DFT results

r²SCAN gives ordered IrGe0.25Si0.75 in Pm, no. 6 an average Bader charge of Ir of -1.12 e, an average Bader charge of Ge of 0.59 e and an average Bader charge of Si of 1.30 e.

r²SCAN gives RuPdCuGe in F-43m a bare conduction-electron plasma energy Ep of 5.04 eV, a lowest-energy plasmon of 19.15 eV, a plasmonic quality factor −ε1/ε2 at 633 nm of 0.02, a solar absorptance αs (opaque) of 44 %, a daylight transmission at 10 nm thickness of 29 % and an average imaginary part of the interband relative permittivity (800–2500 nm) of 28.

r²SCAN+rVV10 predicts that Y4NiTe3 in Cmmm, no. 65 has a bulk modulus B0 of 63 GPa.

DD-RSH-CAM with spin-orbit coupling predicts that K6Li4Ba5Mg5H30 in P1, no. 1 has an offset of the lowest direct gap above the band gap calculated with DD-RSH-CAM of 0.04 eV.

r²SCAN predicts that B2PAs in I-42d, no. 122 has a V/N of 12.6 Å3/atom.

r²SCAN predicts that the (1 1 2) surface of Y2NiIr4Si3 in P-4m2, no. 115 (outermost layer IrSi, subsurface Y2NiIr2Si) has an E_surf of 1.75 J m⁻².

r²SCAN predicts that Zn2SiO4-III in Pnma (+1% biaxial strain in the (010) plane, other dimensions held) has a min. optical phonon freq. at Γ (imag. as negative) of 68.71 cm^-1, an average ε∞ of 2.984 and a static refractive index n(0) averaged over directions of 1.727. As measured, unstrained Zn2SiO4 (willemite) has a refractive index of 1.691 (natural mineral).

r²SCAN+rVV10 predicts that cubic Sr3SnO(110) on a γ-Sr2GeSe4(010) substrate has a shortest nearest-neighbor distance across the interface of 2.51 Å and an interface dipole potential of -1.62 eV.

r²SCAN predicts that the (0 1 1) surface of BaMg5Sn2 in Immm, no. 71 has an electron work function of 2.24 eV.

r²SCAN shifted to the HSE06 gap gives K2Li2HfS4 in C2/m, no. 12 a calculated E_onset − Eg of 0.09 eV, an energy at which direct absorption first reaches 10 per micrometre of 3.78 eV, a linear absorption coefficient (direct transitions, 589 nm) of 0.00 per μm and an ideal solar cell efficiency for a 0.5 μm thick absorber with direct absorption only of 11.7 %.

r²SCAN + SOC predicts that Bi2ZnO4 in C2/m, no. 12 has an undoped conductivity σ divided by scattering time τ at 900 K of 3.9e-05 ×10¹⁸ per Ω m s.

r²SCAN predicts that CoRuRh2Ir4 in P2/m, no. 10 has a magnetic moment per atom of 0.00 μ_B/atom.

optPBE-vdW gives Ta5Cr2 in R-3m, no. 166 (-0.75% biaxial strain parallel to (0001)) a density of states within about 0.2 eV of the Fermi energy of 1.152 states/eV per atom, a strain energy Es of 1.854 meV per atom and a mean in-plane stress σ∥ (positive = tensile) of -2.162 GPa.

r²SCAN + SOC predicts that C15H12BrClN2O3 in Cc, no. 9 has a hole-band spin splitting of 3 meV and a CB spin splitting of 0.00 meV.

r²SCAN with HSE06 band edges predicts that ZnSe(110) with a V2B3 overlayer (remark: this method failed its lab check) has an n-type Schottky barrier of 0.91 eV and a p-type Schottky barrier of 1.38 eV.

GW (G₀W₀@r²SCAN) gives ZrTiSe2H2Br2 in R3m, no. 160 (-0.75% biaxial strain parallel to (0001)) a calculated electronic band gap of 2.38 eV.

r²SCAN+rVV10 gives Y4Sb3S in Cmmm, no. 65 a lightness (L*) of 66, an a* of 0.00, a CIE 1976 b* coordinate of 0.00 and a C* of 0.00.

r²SCAN gives FeCo4 in I4/m, no. 87 an average Bader charge of Fe of 0.26 e and an average Bader charge of Co of -0.07 e.

r²SCAN+rVV10 predicts that RbNaAuAs in P21/m, no. 11 has a magnitude of the Na quadrupole coupling constant of 1.40 MHz, a frequency of the uppermost Na NQR line of 0.712 MHz, an electric field gradient Vzz at As of -9.15 ×10²¹ V/m², an As-site field-gradient asymmetry parameter of 0.35, a magnitude of the As quadrupole coupling constant of 68.8 MHz and a frequency of the uppermost As NQR line of 35.1 MHz.

r²SCAN gives Y8ZnAl2 in C2/m, no. 12 a C44 of 42.5 GPa, a C55 of 14.0 GPa, a C66 of 35.7 GPa, a C15 of -2.3 GPa, a C25 of 0.3 GPa and a C35 of -4.0 GPa.

r²SCAN+rVV10 predicts that monoclinic Ni3Sn4(20-1) on an orthorhombic Ag2SeO4(111) substrate (remark: this method failed a lab check: work of separation) has a work of separation per unit area of 1.33 J m⁻².

r²SCAN+rVV10 predicts that a Pt-on-Co substitution (PtCo) in CaRuCoSi2 in I-4m2, no. 119 (substituted fraction x = 1/5) has a substitution energy E_sub of -1.57 eV.

r²SCAN+rVV10 gives ZrSnTe10 in Amm2, no. 38 a D_calc of 5.898 g cm⁻³, a mean nearest-neighbour distance of 2.877 Å, an a of 14.11 Å, a unit cell dimension b of 3.944 Å, a cell length c of 15.04 Å and a mean bond length at the Zr site for 8-fold coordination of 2.975 Å.

r²SCAN gives Ba2VSe3F2 in Pnma, no. 62 an energy above the hull (EAH) of 0.0 meV per atom, an atomization energy per atom of 4.76 eV atom⁻¹ and a D_calc of 5.02 g cm⁻³.